Simulation summary

Formula & Space group & Functional & Remark & Result \\
\hline
silver antimony telluride (AgSbTe$_{2}$) & Amm2 & OFR2 & - & volume of the unit cell 215.2 Å³; number of atoms in the cell 8 \\
Sr$_{4}$AgPtPd$_{6}$Al$_{8}$ & I$\bar{4}$2m & r2SCAN & - & cell volume V (40 atoms) 810.7 Å³ \\
CrAu2 & Fmmm & HSE06 & - & volume of the unit cell 203.2 Å³; number of atoms in the cell 12 \\
Bi$_{2}$BrCl & Cm & optB86b-vdW & - & unit cell volume 532.5 Å³; number of atoms in the cell 16 \\
La$_{4}$Mn$_{3}$HfO$_{12}$ & P$\bar{1}$ & PBE & - & unit cell volume 264.8 Å³; number of atoms in the cell 20; volume per atom 13.24 Å³ \\
TlCu$_{6}$O$_{8}$Br & Fm$\bar{3}$m & r2SCAN & - & volume of the conventional unit cell 776.3 Å³; number of formula units Z 4; volume per atom 12.13 Å³ \\
MnFePt$_{4}$Ni$_{4}$ & P2/m & SevenNet-0 (machine-learned potential) & not the ground state & cell volume (Z = 1) 133.9 Å³ \\
ZrCrP & P4/nmm & r2SCAN & - & volume of the unit cell 92.64 Å³; number of atoms in the cell 6 \\
Hf$_{3}$Zr$_{2}$Rh$_{2}$ & C2/m & r2SCAN & - & unit cell volume (Z = 2) 285.2 Å³ \\
cubic indium nitride & - & vdW-DF2 & - & volume of the conventional unit cell (Z = 4) 137.3 Å³ \\
AlBNP & P$\bar{6}$m2 & PBE+D3 & - & unit cell volume (Z = 1) 61.60 Å³ \\
RbO$_{3}$F & R3m & r2SCAN & - & unit cell volume (hexagonal axes, 15 atoms) 283.1 Å³; volume per atom 18.87 Å³ \\
HgSi2O4Cl2 & P21/m & r2SCAN+rVV10 & - & unit cell volume 662.0 Å³; number of formula units Z 4 \\
mercuric iodate (Hg(IO$_{3}$)$_{2}$) & P3 & r2SCAN+rVV10 & - & volume of the conventional unit cell (9 atoms) 131.0 Å³; volume per atom 14.56 Å³ \\
SrYScTe$_{4}$ & Pnma & r2SCAN & - & cell volume (28 atoms) 921.5 Å³ \\
Ra$_{3}$CoScO$_{6}$ & Cmcm & r2SCAN & - & unit-cell volume 757.7 Å³; number of atoms in the cell 44 \\
Ba$_{3}$AsI$_{3}$ & P2$_{1}$/m & r2SCAN & - & unit-cell volume 663.9 Å³; number of formula units Z 2 \\
dhcp palladium & - & EAM (force field) & - & unit-cell volume (4 atoms) 59.10 Å³; volume per atom 14.77 Å³ \\
zirconium disulfide (ZrS$_{2}$) & P4$_{2}$/nmc & PBE+D3(BJ) & - & unit cell volume (6 atoms) 120.8 Å³ \\
BaCd$_{4}$GeSi$_{2}$ & P4/mmm & BEEF-vdW & - & cell volume (Z = 1) 198.7 Å³ \\
YSn & Cmcm & HSE06 & - & cell volume V 218.8 Å³; number of formula units Z 4 \\
WNbSe$_{2}$Te$_{2}$ & P3m1 & rev-vdW-DF2 & - & unit cell volume 142.3 Å³; number of atoms in the cell 6; volume per atom 23.72 Å³ \\
NbMo$_{3}$ & P4$_{2}$/mmc & PBEsol & - & unit cell volume (Z = 2) 128.7 Å³ \\
ScMgAl$_{6}$ & Fm$\bar{3}$m & r2SCAN & - & unit cell volume 549.1 Å³; number of atoms in the cell 32 \\